Simulation summary

[r²SCAN] glassy Co66Nb18Ta16 (remark: a learned potential made the glass; this method failed its lab check): phonon contribution to the thermal conductivity at room temperature = 0.71 W m-1 K-1
[r²SCAN] glassy Fe84B10Ni6 (remark: a learned potential made the glass; this method failed its lab check): phonon contribution to the thermal conductivity at room temperature = 0.98 W m-1 K-1